r²SCAN+rVV10 gives the (0001) surface of Mn2Ga2S5 (P-3m1) a surface ionization energy of 4.76 eV.
DFT-r2SCAN gives Hf2TiPd4Sb4 (I-42m) (remark: signs depend on the cell's orientation) a piezoelectric stress coefficient (e14) of 0.01 C/m² and a piezoelectric stress coefficient (e36) of 0.05 C/m².
DFT-r2SCAN predicts that Zr2AuAl (Pmmm) has a width of hyperbolic range of 0.00 eV and a mean interband ε2 from 800 to 2500 nm of 30.
r²SCAN+rVV10 predicts that monoclinic C8H24Cl2N4 (P21/c, monoclinic) has a nearest neighbours (H–N) of 1.02 Å, a nearest neighbours (C–H) of 1.09 Å and a nearest neighbours (H–Cl) of 2.09 Å.